Calculated properties

## LaMgIrGe<sub>2</sub> (I-4m2, no. 119)
r2SCAN results
bulk modulus B: 107 GPa

## a-(Li<sub>2</sub>O)<sub>0.3</sub>(GeO<sub>2</sub>)<sub>0.7</sub>
r2SCAN+rVV10 results
remark: a learned potential made the glass
harmonic vibrational heat capacity per unit mass at 500 K: 0.789 J g⁻¹ K⁻¹
harmonic vibrational heat capacity per unit mass at 600 K: 0.822 J g⁻¹ K⁻¹